We ran r2SCAN+rVV10 and r2SCAN on triclinic KAlH4P4O14 in P-1, #2 and found that its electron Frohlich coupling is 2.26, its electron polaron binding is 195 meV, its electron polaron mass is 0.82 m_e, its hole Frohlich coupling is 6.93 and its mean longitudinal polar phonon is 84 meV.
When Y(SeO4)F in C2/m is calculated with DFT (r2SCAN), the electron Frohlich coupling is 3.55, the electron polaron binding is 208 meV, the electron polaron mass is 2.2 m_e, the hole Frohlich coupling is 11.4 and the mean longitudinal polar phonon is 56 meV.
When MgPt3O6 in Cmmm is calculated with DFT (r2SCAN), the electron Frohlich coupling is 0.738, the electron polaron binding is 31 meV, the electron polaron mass is 2.0 m_e, the hole Frohlich coupling is 0.810, the hole polaron binding is 33 meV and the hole polaron mass is 0.99 m_e.
When Ca2NiTiO6 in R-3 is calculated with r2SCAN+U, the electron Frohlich coupling is 1.07, the electron polaron binding is 78 meV, the electron polaron mass is 0.77 m_e, the hole Frohlich coupling is 2.24, the hole polaron binding is 166 meV and the hole polaron mass is 4.5 m_e.